Calculated properties

compound	space group	system	functional	remark	result	experimental value
hexagonal ordered NiSe0.25S0.75	P-6m2, no. 187	double counting: fixed, bands: r2scan, kelvin: 600	r2SCAN+DMFT at 600 K with a fixed double counting, paramagnetic	-	DMFT spectral gap in the paramagnetic state 0.0 eV; largest long-lived local moment along one axis in paramagnetic DMFT 0.25 μB; largest DMFT instantaneous local moment m_inst along the spin quantisation axis 1.10 μB	-
tetragonal LaFe5P3	P4mm, no. 99	-	r2SCAN+DMFT at 600 K with a fixed double counting, paramagnetic	-	DMFT spectral gap in the paramagnetic state 0.0 eV; largest DMFT instantaneous local moment m_inst along the spin quantisation axis 2.43 μB; largest long-lived local moment along one axis in paramagnetic DMFT 2.08 μB	-
hexagonal Li3V2Sb4	P63/mmc, no. 194	u: 4.9, double counting: fixed, bands: pbesol, kelvin: 600	PBEsol+DMFT at 600 K with U = 4.9 eV and a fixed double counting, paramagnetic	-	DMFT spectral gap in the paramagnetic state 0.0 eV; DMFT mass enhancement 1.90; DMFT electronic specific heat coefficient per formula unit 24.3 mJ/(mol K²); largest long-lived local moment along one axis in paramagnetic DMFT 1.04 μB; largest DMFT instantaneous local moment m_inst along the spin quantisation axis 2.198 μB	-
cubic Sc3Ti12MnC16	Im-3m, no. 229	double counting: fixed, bands: pbesol, kelvin: 600	PBEsol+DMFT at 600 K with a fixed double counting, paramagnetic	-	DMFT spectral gap in the paramagnetic state 0.0 eV; largest long-lived local moment along one axis in paramagnetic DMFT 2.08 μB; largest DMFT instantaneous local moment m_inst along the spin quantisation axis 2.64 μB	-
trigonal Hf4CrC3P2	P-3m1, no. 164	double counting: fixed, bands: r2scan, kelvin: 600	r2SCAN+DMFT at 600 K with a fixed double counting, paramagnetic	-	DMFT spectral gap in the paramagnetic state 0.0 eV; largest long-lived local moment along one axis in paramagnetic DMFT 1.86 μB; largest DMFT instantaneous local moment m_inst along the spin quantisation axis 2.59 μB	-
ZrNb3Mn4Si4	Pm	double counting: fixed, bands: r2scan, kelvin: 600	r2SCAN+DMFT at 600 K with a fixed double counting, paramagnetic	-	DMFT spectral gap in the paramagnetic state 0.0 eV; largest long-lived local moment along one axis in paramagnetic DMFT 1.79 μB; largest DMFT instantaneous local moment m_inst along the spin quantisation axis 2.52 μB	-
NbMoO4	Cmmm	double counting: fixed, bands: pbesol, kelvin: 600	PBEsol+DMFT at 600 K with a fixed double counting, paramagnetic	-	DMFT spectral gap in the paramagnetic state 0.0 eV; largest long-lived local moment along one axis in paramagnetic DMFT 2.37 μB; largest DMFT instantaneous local moment m_inst along the spin quantisation axis 2.65 μB	-
Fe3Co	P-6m2	-	PBEsol+DMFT at 600 K with a fixed double counting, paramagnetic	-	DMFT spectral gap in the paramagnetic state 0.0 eV; DMFT mass enhancement 2.99; DMFT electronic specific heat coefficient per formula unit 62.0 mJ/(mol K²); largest DMFT instantaneous local moment m_inst along the spin quantisation axis 2.30 μB; largest long-lived local moment along one axis in paramagnetic DMFT 1.54 μB	-
σ-Ta2Al	-	double counting: fixed, bands: r2scan, kelvin: 600	r2SCAN+DMFT at 600 K with a fixed double counting, paramagnetic	-	DMFT spectral gap in the paramagnetic state 0.0 eV; DMFT mass enhancement 1.06	Ta2Al (P42/mnm): band gap = 0 eV (metallic, no gap)
Mn3Ni5	Cmmm	-	r2SCAN+DMFT at 600 K with a fixed double counting, paramagnetic	-	DMFT spectral gap in the paramagnetic state 0.0 eV; largest DMFT instantaneous local moment m_inst along the spin quantisation axis 3.48 μB; largest long-lived local moment along one axis in paramagnetic DMFT 3.25 μB	-
triclinic Mn3FeAl11	P1, no. 1	double counting: fixed, bands: r2scan, kelvin: 600	r2SCAN+DMFT at 600 K with a fixed double counting, paramagnetic	-	DMFT spectral gap in the paramagnetic state 0.0 eV; long-time local moment from DMFT 1.40 μB; largest DMFT instantaneous local moment m_inst along the spin quantisation axis 2.26 μB	-
tetragonal LiCa2NiN2	P42/mnm, no. 136	double counting: following, bands: r2scan, kelvin: 600	r2SCAN+DMFT at 600 K, paramagnetic	-	DMFT spectral gap in the paramagnetic state 1.2 eV; largest long-lived local moment along one axis in paramagnetic DMFT 0.82 μB; largest DMFT instantaneous local moment m_inst along the spin quantisation axis 1.08 μB	-
cubic MgZrCo4	F-43m, no. 216	double counting: fixed, bands: pbesol, kelvin: 600	PBEsol+DMFT at 600 K with a fixed double counting, paramagnetic	-	DMFT spectral gap in the paramagnetic state 0.0 eV; DMFT mass enhancement 1.58; DMFT electronic specific heat coefficient per formula unit 28.5 mJ/(mol K²); largest long-lived local moment along one axis in paramagnetic DMFT 0.34 μB; largest DMFT instantaneous local moment m_inst along the spin quantisation axis 1.46 μB	-
monoclinic FeCo4Ga	C2/m, no. 12	-	r2SCAN+DMFT at 600 K with a fixed double counting, paramagnetic	-	DMFT spectral gap in the paramagnetic state 0.0 eV; largest DMFT instantaneous local moment m_inst along the spin quantisation axis 2.66 μB; largest long-lived local moment along one axis in paramagnetic DMFT 2.39 μB	-
tetragonal TiMn2N	I4/mmm, no. 139	double counting: fixed, bands: r2scan, kelvin: 600	r2SCAN+DMFT at 600 K with a fixed double counting, paramagnetic	-	DMFT spectral gap in the paramagnetic state 0.0 eV; largest long-lived local moment along one axis in paramagnetic DMFT 3.44 μB; largest DMFT instantaneous local moment m_inst along the spin quantisation axis 3.64 μB	-
orthorhombic Sr2Cu3O5	Cmmm, no. 65	-	r2SCAN+DMFT at 600 K, paramagnetic	-	DMFT spectral gap in the paramagnetic state 0.0 eV	-
Hf3V2C2	I4/mmm	double counting: fixed, bands: pbesol, kelvin: 600	PBEsol+DMFT at 600 K with a fixed double counting, paramagnetic	-	DMFT spectral gap in the paramagnetic state 0.0 eV; DMFT mass enhancement 1.59; DMFT electronic specific heat coefficient per formula unit 31.4 mJ/(mol K²); largest long-lived local moment along one axis in paramagnetic DMFT 0.85 μB; largest DMFT instantaneous local moment m_inst along the spin quantisation axis 2.07 μB	-
orthorhombic NiPd4Se	Cmmm, no. 65	double counting: fixed, bands: pbesol, kelvin: 600	PBEsol+DMFT at 600 K with a fixed double counting, paramagnetic	-	DMFT spectral gap in the paramagnetic state 0.0 eV; largest long-lived local moment along one axis in paramagnetic DMFT 0.80 μB; largest DMFT instantaneous local moment m_inst along the spin quantisation axis 1.05 μB	-
tetragonal Ba3Ti2VN6	P4/nmm, no. 129	double counting: fixed, bands: pbesol, kelvin: 600	PBEsol+DMFT at 600 K with a fixed double counting, paramagnetic	-	DMFT spectral gap in the paramagnetic state 0.0 eV; DMFT mass enhancement 3.85; DMFT electronic specific heat coefficient per formula unit 38.4 mJ/(mol K²); largest long-lived local moment along one axis in paramagnetic DMFT 0.90 μB; largest DMFT instantaneous local moment m_inst along the spin quantisation axis 1.73 μB	-
trigonal Fe3Al2Si	P-3m1, no. 164	-	r2SCAN+DMFT at 600 K with a fixed double counting, paramagnetic	-	DMFT spectral gap in the paramagnetic state 0.0 eV; DMFT mass enhancement 1.40; DMFT electronic specific heat coefficient per formula unit 19.7 mJ/(mol K²); largest DMFT instantaneous local moment m_inst along the spin quantisation axis 1.59 μB; largest long-lived local moment along one axis in paramagnetic DMFT 0.30 μB	-
cubic Sc2FeRh	Fm-3m, no. 225	double counting: fixed, bands: r2scan, kelvin: 600	r2SCAN+DMFT at 600 K with a fixed double counting, paramagnetic	-	DMFT spectral gap in the paramagnetic state 0.0 eV; DMFT mass enhancement 1.20; DMFT electronic specific heat coefficient per formula unit 8.1 mJ/(mol K²); largest long-lived local moment along one axis in paramagnetic DMFT 0.30 μB; largest DMFT instantaneous local moment m_inst along the spin quantisation axis 1.61 μB	-
hexagonal FeRu	P-6m2, no. 187	j: 1.0, double counting: fixed, bands: r2scan, kelvin: 600	r2SCAN+DMFT at 600 K with J = 1 eV and a fixed double counting, paramagnetic	-	DMFT spectral gap in the paramagnetic state 0.0 eV; largest long-lived local moment along one axis in paramagnetic DMFT 1.10 μB; largest DMFT instantaneous local moment m_inst along the spin quantisation axis 2.27 μB	-
rhombohedral Pr2Mn2Co15	R-3m, no. 166	-	PBEsol+DMFT at 600 K with a fixed double counting, paramagnetic	4f levels left out; 4f moments left out	DMFT spectral gap in the paramagnetic state 0.0 eV; largest DMFT instantaneous local moment m_inst along the spin quantisation axis 3.54 μB; largest long-lived local moment along one axis in paramagnetic DMFT 3.33 μB	-
L10 CoPt	P4/mmm, no. 123	-	PBEsol+DMFT at 600 K with a fixed double counting, paramagnetic	-	DMFT spectral gap in the paramagnetic state 0.0 eV; DMFT mass enhancement 2.98; DMFT electronic specific heat coefficient per formula unit 41.6 mJ/(mol K²); largest DMFT instantaneous local moment m_inst along the spin quantisation axis 1.83 μB; largest long-lived local moment along one axis in paramagnetic DMFT 1.35 μB	CoPt (phase not stated): band gap = 0 eV (metallic, no gap)
tetragonal Ni6AlGe	P4/mmm, no. 123	double counting: following, bands: r2scan, kelvin: 600	r2SCAN+DMFT at 600 K, paramagnetic	-	DMFT spectral gap in the paramagnetic state 0.0 eV	-
monoclinic OsTcTe4	P21/c, no. 14	double counting: fixed, kelvin: 600	PBEsol+DMFT at 600 K with a fixed double counting, paramagnetic	-	DMFT spectral gap in the paramagnetic state 0.0 eV; DMFT mass enhancement 2.50; DMFT electronic specific heat coefficient per formula unit 45.5 mJ/(mol K²); largest long-lived local moment along one axis in paramagnetic DMFT 1.00 μB; largest DMFT instantaneous local moment m_inst along the spin quantisation axis 1.86 μB	-
tetragonal ZrNbGa	I4/mmm, no. 139	-	r2SCAN+DMFT at 600 K with a fixed double counting, paramagnetic	-	DMFT spectral gap in the paramagnetic state 0.0 eV; DMFT mass enhancement 1.05; DMFT electronic specific heat coefficient per formula unit 6.6 mJ/(mol K²); largest DMFT instantaneous local moment m_inst along the spin quantisation axis 1.71 μB; largest long-lived local moment along one axis in paramagnetic DMFT 0.10 μB	-
Ta7MnC8	Fm-3m	j: 1.0, double counting: fixed, bands: r2scan, kelvin: 600	r2SCAN+DMFT at 600 K with J = 1 eV and a fixed double counting, paramagnetic	-	DMFT spectral gap in the paramagnetic state 0.0 eV; largest long-lived local moment along one axis in paramagnetic DMFT 3.11 μB; largest DMFT instantaneous local moment m_inst along the spin quantisation axis 3.45 μB	-
trigonal HfMnSb2	P-3m1, no. 164	double counting: fixed, kelvin: 600	r2SCAN+DMFT at 600 K with a fixed double counting, paramagnetic	-	DMFT spectral gap in the paramagnetic state 0.0 eV; largest long-lived local moment along one axis in paramagnetic DMFT 3.59 μB; largest DMFT instantaneous local moment m_inst along the spin quantisation axis 3.73 μB	-
cubic Ba7Tc8O24	Pm-3m, no. 221	double counting: following, bands: r2scan, kelvin: 600	r2SCAN+DMFT at 600 K, paramagnetic	-	DMFT spectral gap in the paramagnetic state 0.0 eV; DMFT local moment μ_loc (instantaneous) 2.4 μB	-
Fe7CoAlSn	R3m	double counting: fixed, bands: r2scan, kelvin: 600	r2SCAN+DMFT at 600 K with a fixed double counting, paramagnetic	-	DMFT spectral gap in the paramagnetic state 0.0 eV; largest long-lived local moment along one axis in paramagnetic DMFT 2.45 μB; largest DMFT instantaneous local moment m_inst along the spin quantisation axis 2.69 μB	-
cubic TiPdSb	F-43m, no. 216	double counting: fixed, kelvin: 600	PBEsol+DMFT at 600 K with a fixed double counting, paramagnetic	-	DMFT spectral gap in the paramagnetic state 0.0 eV; DMFT mass enhancement 1.50; DMFT electronic specific heat coefficient per formula unit 17.8 mJ/(mol K²); largest long-lived local moment along one axis in paramagnetic DMFT 0.70 μB; largest DMFT instantaneous local moment m_inst along the spin quantisation axis 1.73 μB	-